First-principles data

Ag2NdGe2 (I4/mmm, tetragonal); r2SCAN; cell volume V (10 atoms) 203.0 Å³